Task: estimate the a learned potential, harmonic, on a structure that the potential relaxed and DFT didn't result for LiMgBN2 (space group I-4m2).
Answer: MLIP ratio of the top to the bottom of the first phonon gap (1 if gapless) 1.08, zero-point energy from a machine-learned potential 100.2 meV atom⁻¹ and vibrational entropy at 298 K from a machine-learning potential 65.5 J/(mol K)

Task: estimate the DFT (r2SCAN) result for tetragonal Ba3CaZn4 (space group P4/mmm, tetragonal).
Answer: distance to the convex hull 58 meV atom⁻¹, energy of cohesion 1.93 eV/atom, electronic density of states at the Fermi level N(EF) 0.77 per eV per atom, bare linear specific-heat coefficient γb 14.48 mJ/(mol K²) and calculated density 4.73 g/cc

In experiments on unstrained NbO (ordered defect NaCl, Pm-3m), the Sommerfeld coefficient is 2.48 mJ/(mol K²).
Q: What does PBEsol+DMFT give for cubic NbO (niobium(II) oxide) (space group Pm-3m, cubic) (+3% biaxial (110) strain at constant perpendicular cell length)?
A: The linear specific heat coefficient γ is 3.078 mJ/(mol K²).

Q: What does DFT (r2SCAN) give for La2AsN (space group P4/nmm)?
A: The distance to the convex hull is 75 meV atom⁻¹, the energy of cohesion is 5.49 eV/atom, the electronic density of states at the Fermi level N(EF) is 0.04 per eV per atom, the bare linear specific-heat coefficient γb is 0.40 mJ/(mol K²) and the calculated density is 6.08 g/cc.

Task: estimate the r2SCAN, quasi-harmonic to first order, at constant pressure, with the electrons' part, if any result for orthorhombic La2WO6 (space group Pmn2_1, orthorhombic).
Answer: heat capacity at constant pressure at 300 K (r2SCAN) 179.1 J/(mol K)

Q: What does DFT (r2SCAN) give for orthorhombic SrCu4Ag (space group Cmmm, orthorhombic)?
A: The distance to the convex hull is 33 meV atom⁻¹, the energy of cohesion is 3.44 eV/atom, the electronic density of states at the Fermi level N(EF) is 0.41 per eV per atom, the bare linear specific-heat coefficient γb is 5.88 mJ/(mol K²) and the calculated density is 7.41 g/cc.

Task: estimate the r2SCAN+U result for Cu3Ni4ZrO12 (space group Im-3).
Answer: distance to the convex hull 67 meV atom⁻¹, electronic density of states at the Fermi level N(EF) 0.18 per eV per atom, bare linear specific-heat coefficient γb 8.4 mJ/(mol K²) and calculated density 6.41 g/cc

Task: estimate the DFT (r2SCAN) result for L12 ScPt3 (space group Pm-3m).
Answer: vibrational entropy at 50 K 15.2 J/(mol K), vibrational entropy at 100 K 51.6 J/(mol K), vibrational entropy at 200 K 107.6 J/(mol K), vibrational entropy at 298 K 144.8 J/(mol K), vibrational entropy at 600 K 212.8 J/(mol K) and vibrational entropy at 1000 K 263.6 J/(mol K)

Task: estimate the PBEsol+DMFT result for cubic IrPdHf2 (space group Fm-3m, cubic).
Answer: linear specific heat coefficient γ 7.340 mJ/(mol K²)

Task: estimate the PBEsol+DMFT result for orthorhombic Ta3V2Al6 (space group Cmmm, orthorhombic).
Answer: linear specific heat coefficient γ 19.18 mJ/(mol K²)

Task: estimate the DFT (r2SCAN) result for tetragonal Mn2FeNi (space group I-4m2, tetragonal).
Answer: distance to the convex hull 88 meV atom⁻¹, energy of cohesion 4.00 eV/atom, electronic density of states at the Fermi level N(EF) 0.57 per eV per atom, bare linear specific-heat coefficient γb 5.40 mJ/(mol K²) and calculated density 7.64 g/cc

Q: What does DFT (r2SCAN) give for monoclinic Cu4PtO5 (space group P2/m, monoclinic)?
A: The isochoric heat capacity CV at T = 50 K is 33 J/(mol K), the isochoric heat capacity CV at T = 100 K is 84 J/(mol K), the isochoric heat capacity CV at T = 200 K is 156 J/(mol K), the isochoric heat capacity CV at T = 298 K is 195 J/(mol K), the isochoric heat capacity CV at T = 600 K is 233 J/(mol K) and the isochoric heat capacity CV at T = 1000 K is 243 J/(mol K).

Q: What does r2SCAN+rVV10 give for GaGeAsSe (space group P3m1)?
A: The vibrational entropy at 50 K is 19.6 J/(mol K), the vibrational entropy at 100 K is 51.2 J/(mol K), the vibrational entropy at 200 K is 103.2 J/(mol K), the vibrational entropy at 298 K is 139.2 J/(mol K), the vibrational entropy at 600 K is 206.4 J/(mol K) and the vibrational entropy at 1000 K is 256.8 J/(mol K).

Task: estimate the PET-OMAD-S (machine-learned potential) result for trigonal Ba3S2Se (space group P-3m1, trigonal).
Answer: entropy at 298.15 K 255.48 J/(mol K)

Task: estimate the PBEsol+DMFT result for trigonal SrOsFeSe6 (space group P-31m, trigonal) (remark: not the ground state).
Answer: linear specific heat coefficient γ 36.441 mJ/(mol K²)

Q: What does DFT (r2SCAN) give for Li2NbO3 (space group Immm)?
A: The distance to the convex hull is 82 meV atom⁻¹, the energy of cohesion is 5.56 eV/atom, the electronic density of states at the Fermi level N(EF) is 0.22 per eV per atom, the bare linear specific-heat coefficient γb is 3.12 mJ/(mol K²) and the calculated density is 4.69 g/cc.

Task: estimate the PBEsol+DMFT result for tetragonal Mg2RuCu (space group P4/mmm, tetragonal).
Answer: linear specific heat coefficient γ 4.976 mJ/(mol K²)

Task: estimate the PBEsol+DMFT result for BaLa2Fe (space group R3m).
Answer: linear specific heat coefficient γ 14.940 mJ/(mol K²)

Task: estimate the r2SCAN+rVV10 result for rhombohedral Tl4MgU3Te8 (space group R-3m, rhombohedral).
Answer: distance to the convex hull 1 meV atom⁻¹, energy of cohesion 3.89 eV/atom, electronic density of states at the Fermi level N(EF) 0.20 per eV per atom, bare linear specific-heat coefficient γb 7.5 mJ/(mol K²), calculated density 7.75 g/cc and E_form (SOC) -0.762 eV/atom

Task: estimate the DFT (r2SCAN) result for orthorhombic Sr3Ca3Au4 (space group Amm2, orthorhombic).
Answer: distance to the convex hull 23 meV atom⁻¹, energy of cohesion 3.24 eV/atom, electronic density of states at the Fermi level N(EF) 0.70 per eV per atom, bare linear specific-heat coefficient γb 16.4 mJ/(mol K²), calculated density 6.54 g/cc and E_form (SOC) -0.709 eV/atom

Q: What does DFT (r2SCAN) give for orthorhombic Ag5Al3 (space group Fmm2, orthorhombic)?
A: The distance to the convex hull is 34 meV atom⁻¹, the energy of cohesion is 3.16 eV/atom, the electronic density of states at the Fermi level N(EF) is 0.32 per eV per atom, the bare linear specific-heat coefficient γb is 6.08 mJ/(mol K²) and the calculated density is 7.78 g/cc.

Task: estimate the PBEsol+DMFT result for trigonal Ti6O (space group P-31m, trigonal) (-3.6% isotropic strain within the (11-20) plane).
Answer: linear specific heat coefficient γ 16.870 mJ/(mol K²)

Q: What does PBEsol+DMFT give for tetragonal TaPd2Zn (space group P4/mmm, tetragonal)?
A: The linear specific heat coefficient γ is 4.124 mJ/(mol K²).

Q: What does DFT (r2SCAN) give for Pd40Cu30P20Ni10 metallic glass (remark: a learned potential made the glass)?
A: The vibrational contribution to the entropy at 300 K is 4.22 k_B per atom and the energy of zero-point motion is 31.6 meV atom⁻¹.

Task: estimate the r2SCAN+rVV10 result for BaSrNiGe (space group R3m).
Answer: distance to the convex hull 116 meV atom⁻¹, energy of cohesion 3.68 eV/atom, electronic density of states at the Fermi level N(EF) 0.74 per eV per atom, bare linear specific-heat coefficient γb 7.00 mJ/(mol K²) and calculated density 4.47 g/cc

Q: What does DFT (r2SCAN) give for trigonal Ba6PtZn (space group P-31c, trigonal)?
A: The distance to the convex hull is 40 meV atom⁻¹, the energy of cohesion is 2.73 eV/atom, the electronic density of states at the Fermi level N(EF) is 0.66 per eV per atom, the bare linear specific-heat coefficient γb is 12.56 mJ/(mol K²), the calculated density is 4.24 g/cc and the E_form (SOC) is -0.291 eV/atom.

Task: estimate the DFT (r2SCAN) result for tetragonal CaIn8 (space group I4/mmm, tetragonal).
Answer: energy of cohesion 2.52 eV/atom, electronic density of states at the Fermi level N(EF) 0.42 per eV per atom, bare linear specific-heat coefficient γb 9.00 mJ/(mol K²) and calculated density 6.71 g/cc

Q: What does DFT (r2SCAN) give for rhombohedral In3VO6 (space group R-3, rhombohedral)?
A: The distance to the convex hull is 38 meV atom⁻¹, the energy of cohesion is 4.90 eV/atom, the electronic density of states at the Fermi level N(EF) is 0.01 per eV per atom, the bare linear specific-heat coefficient γb is 0.2 mJ/(mol K²) and the calculated density is 6.59 g/cc.

Q: What does DFT (PBEsol) give for CaMg2P2 (space group P-3m1)?
A: The minimum optical phonon frequency ω_min at the Γ point (imaginary modes negative) is 164.7 1/cm, the average linear CTE at 300 K is 12.49 ppm/K, the α⊥c(300 K) is 10.37 ppm/K, the CTE ∥ c at 300 K is 16.73 ppm/K, the Gruneisen gamma at 300 K is 1.270 and the heat capacity at 300 K under constant pressure is 113.35 J/(mol K).

Q: What does DFT (r2SCAN) give for hexagonal La7Co3 (space group P6_3mc, hexagonal)?
A: The distance to the convex hull is 67 meV atom⁻¹, the energy of cohesion is 4.16 eV/atom, the electronic density of states at the Fermi level N(EF) is 0.99 per eV per atom, the bare linear specific-heat coefficient γb is 23.2 mJ/(mol K²) and the calculated density is 7.00 g/cc.

When unstrained Ru (A3, P63/mmc) is measured, the Sommerfeld coefficient is 2.8 mJ/(mol K²).
Task: estimate the PBEsol+DMFT result for hexagonal close-packed elemental ruthenium (Ru) (uniaxial strain ∥ [1-100]: -2%).
Answer: linear specific heat coefficient γ 2.151 mJ/(mol K²)

Task: estimate the r2SCAN+rVV10, harmonic, at constant volume result for monoclinic MgZn2Te3 (space group Cc, monoclinic).
Answer: CV(298 K) from r2SCAN harmonic phonons 142.8 J/(mol K)